Computed values

compound; space group; case; theory; remark; result
C10H8F2O2; P-1, #2; -; r²SCAN+rVV10; -; bulk modulus 15 GPa
Nb0.15Ta0.05Te0.8O2.1 glass; -; -; r2SCAN meta-GGA; a learned potential made the glass; static dielectric constant ε0 24.754
Pm-3m YMg(110) on F-43m CdTe(110); -; -; r²SCAN+rVV10 with HSE06 band edges; this method failed a lab check: a barrier's change between two metals on one substrate; "barrier height ΦBn 0.0408 eV; barrier height ΦBp 1.25 eV"
Cs2HgO2; I4/mmm, #139; absolute temperature 300 K; r²SCAN+rVV10; -; "lattice contribution to the thermal conductivity 1.6 W/mK; lattice thermal conductivity κl in the absence of isotopic disorder 1.6 W/mK; phonon thermal conductivity for a grain size of 100 nm 1.4 W/mK; lattice thermal diffusivity (D_lat) 1.2 mm²/s; constant-volume volumetric heat capacity ρc_v 1.38 MJ/(m³ K); Cv-weighted anharmonic phonon linewidth as % of frequency 5.7"
Br6GaIn2Ti; P-1, #2; -; r²SCAN+U+rVV10; -; "nearest-neighbour Ti–Br distance 2.56 angstrom; nearest-neighbour Ga–Br distance 3.03 angstrom; nearest-neighbour In–Br distance 3.24 angstrom"
Cl8MgTl6; Fm-3m, #225; -; r²SCAN+rVV10; -; "6s-projected electron count per Tl site in the occupied bands 1.9; band center ε_6s − E_VBM of occupied Tl states -3.36 eV; 6p-projected electron count per Tl site in the occupied bands 0.7; 3p-projected electron count per Cl site in the occupied bands 5.5; band center ε_3p − E_VBM of occupied Cl states -2.14 eV"
a-HfO2 covered by crystalline HfWN2, with 2 interfacial O atoms per nm²; -; -; r²SCAN with HSE06 band edges; "a learned potential made the glass; doubtful"; barrier height ΦBp 3.996 eV
SrIrSi; P213; -; r2SCAN meta-GGA; -; "bare conduction-electron plasma energy Ep 3.52 eV; lowest-energy plasmon 13.90 eV; percentage of solar radiation absorbed by an opaque slab 49 %; luminous transmittance T_lum for a 10 nm thin film 26 %; avg. Im ε_inter for λ from 800 to 2500 nm 16"
FePt3; Cmmm, #65; -; r2SCAN meta-GGA; -; "real part of the dielectric constant at a wavelength of 633 nm -15; imaginary part of the dielectric constant at a wavelength of 633 nm 26"
Al2Te4Zn; P-42m, #111; -; r²SCAN+rVV10; -; "nearest-neighbour Al–Te distance 2.64 angstrom; nearest-neighbour Zn–Te distance 2.65 angstrom"
Lu15ScO24; C2; -; r²SCAN shifted to the HSE06 gap; -; "direct absorption onset at α = 1 μm⁻¹ 5.47 eV; computed onset–gap separation (E_onset − E_gap) 0.05 eV; direct absorption onset at α = 10 μm⁻¹ 6.53 eV; α_dir(589 nm) 0.00 per μm; limiting efficiency of a 0.5-micrometre-thick solar cell based on the direct absorption spectrum 0.0 %"
CaSc8SiS10; P1; -; r2SCAN meta-GGA; -; formation energy per atom -2.1 eV atom⁻¹
Bi4O19Pd6; I23, #197; -; r2SCAN meta-GGA; -; mean atomic volume 12 Å^3/atom
CuCoF5; C2/c; -; r²SCAN+U; -; "electric field gradient Vzz at Cu -18.3 ×10²¹ V/m²; asymmetry parameter of the electric field gradient at Cu 0.07; unsigned quadrupole coupling constant (QCC) of Cu 97.4 MHz; maximum copper nuclear quadrupole resonance (NQR) frequency 48.7 MHz; electric field gradient Vzz at Co 21.0 ×10²¹ V/m²; asymmetry parameter of the electric field gradient at Co 0.12"
Ga2Ti6Zn; C2/m, #12; -; r2SCAN meta-GGA; -; density of electronic states at εF 0.73 per eV per atom
AgBiCdF6; P-6, #174; -; HSE06 hybrid DFT; -; computed energy gap 5.0 eV
Sn0.71Si0.29O2 glass; -; -; r²SCAN+rVV10; a learned potential made the glass; "volumetric mass density 5.213 g/cm3; Young's modulus E 95.753 GPa; average coordination number of the cations 5.187; avg. bond length 1.960 angstrom; ΔEf -2.036 eV atom⁻¹"
ordered AgZnAl0.5Ga0.5Te3; P1, #1; -; PET-OMAD-S+D3(BJ) (machine-learned potential); -; bulk modulus 53 GPa
MnNi3; I4/mmm, #139; (100) surface plane, 8.8 Å thick film; GAM; -; vacuum work function 4.3 eV
AuBiCl6Na2; P1, #1; -; r²SCAN+rVV10; -; electron effective mass 1.30 mₑ
BiLaO2Te; I4mm, #107; absolute temperature 300 K; r2SCAN meta-GGA; -; "50% quantile of the κL-weighted phonon frequency distribution 60 1/cm; 90% quantile of the κL-weighted phonon frequency distribution 334 1/cm"
Rb2Se4Zn3; Ibam, #72; (010) surface plane; r2SCAN meta-GGA; -; surface energy 0.3 J m-2
Se2SnTe3Y6; C2/m, #12; -; r²SCAN+rVV10; -; "Y 4d PDOS at EF (states/eV/Y atom) 0.68; Sn 5s PDOS at EF (states/eV/Sn atom) 0.007; Sn 5p PDOS at EF (states/eV/Sn atom) 0.13; Te 5s PDOS at EF (states/eV/Te atom) 0.004; Te 5p PDOS at EF (states/eV/Te atom) 0.082; Se 4p PDOS at EF (states/eV/Se atom) 0.044"
a-Si0.9Tm0.1O1.95 on a 4H-SiC substrate; -; -; r²SCAN with hybrid band edges; "a learned potential made the glass; 4f levels left out"; valence band offset (VBO, barrier for holes) 3.05 eV